Computed values

Formula & Space group & System & Theory & Remark & Result \\
\hline
P-6m2 WN(10-10) on Fm-3m MgO(100) & - & - & r²SCAN+rVV10 with HSE06 band edges & this method failed a lab check: a barrier's change between two metals on one substrate & n-type Schottky barrier 3.11 eV; p-type Schottky barrier 3.58 eV \\
orthorhombic N2TiV & Pmmn, No. 59 & - & PBEsol+DMFT at 600 K & - & share of the density of states projected onto magnetic ions at the poorer gap edge in dynamical mean-field theory (0 if there is no gap or a wide band sets it) 0.00 % \\
monoclinic O6PuRb3Sr2 & C2/m, No. 12 & - & r²SCAN+U & - & E_f -2.58 eV per atom \\
Ba2YInS5 & Cmc21 & at 300 K & r²SCAN+rVV10 & - & phonon frequency at which cumulative κ_lat reaches 50% of the total 41 cm-1; phonon frequency at which cumulative κ_lat reaches 90% of the total 110 cm-1 \\
tetragonal AgGaMg2S4 & I-42m, No. 121 & magnesium-on-silver antisite (Mg_Ag), at the defect's most favorable μ limit & r²SCAN with HSE06 band edges & further charges may be stable & midgap formation energy 0.23 eV \\
zinc-blende aluminium antimonide & - & antimony self-interstitial (Sb_i) & HSE06 & - & (1+/3+) charge transition level above the VBM 0.20 eV; (1+/3+) charge transition level below the CBM 1.56 eV; (0/1+) charge transition level above the VBM 0.72 eV; (0/1+) charge transition level below the CBM 1.04 eV; (1−/0) charge transition level above the VBM 0.91 eV; (1−/0) charge transition level below the CBM 0.86 eV \\
monoclinic La3S4Y & C2/m, No. 12 & diffusion of interstitial sulfur, path: the easiest that leads in all three directions & r²SCAN on a learned potential's paths & - & 3D migration barrier 1.39 eV \\
orthorhombic ErO4W & Cmmm, No. 65 & - & PBEsol & - & E_f -2.62 eV per atom \\
zinc-blende InP & F-43m & O on P's site next to interstitial H & r2SCAN & - & binding energy E_b (energy released on pairing) for O_P• + H_i• -> (O_P–H_i)•• 0.52 eV \\
triclinic Li8Mn2O11Pa2 & P1, No. 1 & - & r²SCAN+U shifted to the HSE06 gap & - & refractive index n (λ → ∞) 1.92; high-frequency relative permittivity 3.69; refractive index n (λ = 589 nm) 1.97; static electronic birefringence 0.117; birefringence Δn at 589 nm 0.132; constringence 22 \\
monoclinic BiCo2Sc8 & C2/m, No. 12 & - & r2SCAN & - & E_f -0.20 eV per atom \\
triclinic Al7Gd8O24Sb & P-1, No. 2 & - & HSE06 & - & computed electronic band gap 3.73 eV \\